{"formula": "intermetallic ThCu2", "sg": "P6/mmm, No. 191", "xc": "DFT (r2SCAN)", "root mean square Fermi speed [×10⁶ m/s]": 0.52, "coupling weighted logarithmic mean phonon energy [meV]": 9.3, "coupling weighted root mean square phonon energy [meV]": 11, "lambda times mean square phonon energy [meV²]": 63, "phonon energy below which half of lambda lies [meV]": 10, "highest phonon energy [meV]": 26}
{"formula": "SrPtSi3 (strontium platinum silicide)", "sg": "I4mm, No. 107", "xc": "PBEsol + spin-orbit coupling", "root mean square Fermi speed [×10⁶ m/s]": 0.68, "coupling weighted logarithmic mean phonon energy [meV]": 22, "coupling weighted root mean square phonon energy [meV]": 28, "lambda times mean square phonon energy [meV²]": 330, "phonon energy below which half of lambda lies [meV]": 24, "highest phonon energy [meV]": 49}
{"formula": "intermetallic Li2AgAl", "sg": "F-43m, No. 216", "xc": "DFT (r2SCAN)", "root mean square Fermi speed [×10⁶ m/s]": 1.08, "coupling weighted logarithmic mean phonon energy [meV]": 19, "coupling weighted root mean square phonon energy [meV]": 27, "lambda times mean square phonon energy [meV²]": 270, "phonon energy below which half of lambda lies [meV]": 21, "highest phonon energy [meV]": 51}